compound, symmetry, system, functional, remark, result, experiment
monoclinic Li₄CrGeO₆, C2, -, r2SCAN+U, -, site moments (Cr) 1.68 μB, -
I4/m Ti4O5(001) on I41md NbP(001), -, -, r2SCAN+rVV10, -, shortest distance across 2.31 Å, -
C16H19NO2, C2, -, r2SCAN+rVV10, -, energy above hull 123 meV/atom; cohesive energy 4.88 eV/atom; density 1.28 g/cm³, -
monoclinic silica, Cc, "(010)-oriented surface, outermost layer O, subsurface Si, from the bulk band edges", hybrid DFT (HSE06), -, surface electron affinity 2.91 eV, SiO2 (phase not stated): surface electron affinity = 0.9 eV
tetragonal lithium hexafluoroiridate(IV), P4₂/mnm, -, DFT (r2SCAN), -, mean Bader charge (Li) 0.92 e; mean Bader charge (Ir) 2.17 e; mean Bader charge (F) -0.67 e, -
tetragonal Mo₄TcAs₄, I4/m, -, r2SCAN+rVV10, -, calculated band gap 0.00 eV, -
monoclinic Ta₃Nb₄W₂, C2/m, -, DFT (r2SCAN), -, plasma frequency 6.73 eV; rms Fermi velocity 5.42 ×10⁵ m/s; resistivity times mean free path 6.26 ×10⁻¹⁶ Ω m²; lowest plasma frequency 5.93 eV; highest plasma frequency 7.79 eV; resistivity times mean free path along best axis 4.59 ×10⁻¹⁶ Ω m², -
tetragonal Cu₂MgSnTe₄, I4̄, "neodymium at the copper position, 2c site (0, 0.5, 0.25), most favorable growth conditions for this defect", r2SCAN+rVV10 with HSE06 band edges, further charges may be stable, formation energy with Fermi level at valence band top (charge +2) 1.65 eV; formation energy with Fermi level at valence band top (charge +1) 2.00 eV; formation energy with Fermi level at valence band top (charge 0) 2.39 eV, -
monoclinic La₄Ti₃O₈S₄, C2, -, DFT (r2SCAN), -, "electrons per atom (filled shells, O 2p) 4.8; band centre from the valence band top (filled shells, O 2p) -3.37 eV; electrons per atom (filled shells, S 3p) 4.6; band centre from the valence band top (filled shells, S 3p) -1.48 eV", -
tetragonal Zn₃P₂S₈, P4̄n2, free carriers (electrons), HSE06 + SOC, -, Seebeck coefficient at 600 K (doping 1e+18 per cm³) -614 μV/K; Seebeck coefficient at 600 K (doping 1e+19 per cm³) -416 μV/K; Seebeck coefficient at 600 K (doping 1e+20 per cm³) -223 μV/K; Seebeck coefficient at 600 K (doping 1e+21 per cm³) -68 μV/K, -
rhombohedral Cd₄Zn₃S₆Se, R3m, -, r2SCAN+rVV10+SOC, doubtful: it includes the strain energy of another functional's geometry, energy of formation -0.85 eV/atom, -
C8H28Cu2N12O6S6, P-1, -, r2SCAN+rVV10, -, hole mass (along a) 23 m_e, -